Simulation summary

According to HSE06, AgRh3Ni3Pt2 in Cm has a volume of the conventional unit cell (Z = 2) of 252.6 Å³ and a volume per atom of 14.03 Å³.